Computed values

K2TlGaSe6 (space group Cm, monoclinic) by TPSS (remark: doubtful: it includes the strain energy of another functional's geometry) => ΔE_mix vs. Cmc21 KTlSe3 and Cmc21 KGaSe3 63.57 meV per atom